DFT (r2SCAN) run on LiBC2O4F2 (Cmcm) finished: average net Bader charge per Li atom = 0.93 e, average net Bader charge per B atom = 2.47 e, average net Bader charge per C atom = 1.75 e, average net Bader charge per O atom = -1.30 e, average net Bader charge per F atom = -0.86 e
DFT (r2SCAN) run on La4Ag3In2 (C2/m) finished: average net Bader charge per La atom = 1.23 e, average net Bader charge per Ag atom = -0.97 e, average net Bader charge per In atom = -1.02 e